Computed values

compound, space group, method, remark, energy of mixing from SiWO5 and SiMoO5 in the C2/c structure [meV/atom]
Si2MoWO10, P-1, r2SCAN+D3(BJ), doubtful: the cell and its end members may not have kept one structure, 0.424